Simulation summary

Crystal, Symmetry, Theory, Result
TlYTe₂, R-3m, r2SCAN+rVV10, "conventional cell volume (hexagonal axes, 12 atoms) 409.3 Å³"
ScGaN2, R-3m, DFT-r2SCAN, conventional cell volume (hexagonal axes) 125.2 Å³; number of atoms in the cell 12; volume per atom 10.44 Å³
HfTi₃C₂Se₂, P3m1, PET-OMat-S (machine-learned potential), conventional cell volume 113.3 Å³; number of formula units Z 1
ScCoH3, Cmcm, PET-OMat-S (machine-learned potential), conventional cell volume 155.8 Å³; number of formula units Z 4
Mg5CdS3Se3, Pmm2, DFT (LDA), conventional cell volume (12 atoms) 229.3 Å³
Ba₂Cu₃As₂O₂, I4/mmm, DFT-PBEsol, conventional cell volume (Z = 2) 319.4 Å³
MgHfPd2, Cmmm, SOGGA, conventional cell volume 135.6 Å³; number of formula units Z 2; volume per atom 16.95 Å³
TaNbP₂, Cm, DFT-PBEsol, conventional cell volume 248.1 Å³; number of formula units Z 4; volume per atom 15.51 Å³